Crystal	Space group	Theory	Self-consistent r2SCAN magnetocrystalline anisotropy constant K [MJ/m³]	Magnetocrystalline anisotropy energy (MAE) per magnetic atom from self-consistent r²SCAN calculations [meV]
Fe5B2P	I4/mcm, no. 140	r2SCAN with spin-orbit coupling, self-consistent	0.17	0.016